First-principles data

Calculations on normal spinel ZnFe$_2$O$_4$ with PBEsol+DMFT at 600 K with no U on the anions, paramagnetic, at long wavelengths yield a DMFT refractive index n in the long-wavelength limit of 1.961. In the lab, it shows a refractive index of 2.36 (franklinite, at 671 nm, approximate, Li light, natural mineral).